{"formula": "Cu2BeGeTe4", "sg": "I-4", "xc": "r²SCAN+rVV10", "energy above the convex hull [meV atom⁻¹]": 10, "cohesive energy [eV per atom]": 3.47, "crystal density [g/cm^3]": 5.92, "ΔE_f with SOC [eV per atom]": -0.181}
{"formula": "Na2Co(AsO4)(CO3)", "sg": "P21/m", "xc": "r²SCAN+U", "energy above the convex hull [meV atom⁻¹]": 4, "crystal density [g/cm^3]": 3.40}